{"formula": "Y₄GeAs₂", "sg": "I4̄2d, no. 122", "xc": "r²SCAN", "magnon band width [meV]": 710}
{"formula": "Bi₂PtTi₄", "sg": "I4/mcm, no. 140", "xc": "r²SCAN", "magnon band width [meV]": 430}